Compound & Space group & Theory & Area of the smallest commensurate cell on diamond(001) with at most 2% strain [Å²] & in-plane strain ε at the optimal simple epitaxial match with diamond(001) [%] \\
\hline
OsZrGe & P-62m, No. 189 & r²SCAN & 133 & 6.6 \\